Simulation summary

Calculations on ordered CdS0.5Te0.5 (space group P-4m2) with DFT (PBEsol) yield a unit cell volume (4 atoms) of 117.2 Å³.
With r2SCAN meta-GGA, we obtain for ScTcRu (space group Imma) a cell volume of 197.8 Å³ and a number of formula units Z of 4.
Calculations on HfZr2 (space group C2/m) with r2SCAN meta-GGA yield a cell volume V (36 atoms) of 817.6 Å³.
With rVV10, we obtain for C10H10O4Te2 (space group P-1) a volume of the conventional unit cell (26 atoms) of 292.9 Å³ and a volume per atom of 11.26 Å³.
Calculations on ordered In0.25Ga0.5Al0.25As (space group Pmm2) with r2SCAN meta-GGA yield a unit cell volume of 193.0 Å³ and a number of atoms in the cell of 8.
With DFT (PBE), we obtain for GeSn5N8 (space group I-4) a volume of the unit cell (28 atoms) of 410.5 Å³ and a volume per atom of 14.66 Å³.
With r²SCAN+rVV10, we obtain for rock-salt tin(II) telluride (space group Fm-3m) a unit-cell volume of 253.4 Å³, a number of formula units Z of 4 and a volume per atom of 31.68 Å³.
Calculations on chalcopyrite silver aluminium sulfide with r2SCAN meta-GGA yield a unit cell volume (16 atoms) of 339.4 Å³ and a volume per atom of 21.21 Å³.
With MACE-MPA-0 (machine-learned potential), we obtain for ordered Sc0.6Ga0.4N (space group C2/m) a unit cell volume (20 atoms) of 215.2 Å³.
With AM05, we obtain for anatase-type zirconium dioxide (space group I41/amd) a unit cell volume of 171.3 Å³ and a number of atoms in the cell of 12.
Calculations on TiV5Al2C4 (space group P3m1) with PET-OMAD-S (machine-learned potential) yield a unit cell volume (12 atoms) of 132.2 Å³ and a volume per atom of 11.01 Å³.
Calculations on Hf2TiCo2Hg2 (space group I4/mmm) with r2SCAN meta-GGA yield a cell volume of 242.3 Å³ and a number of atoms in the cell of 14.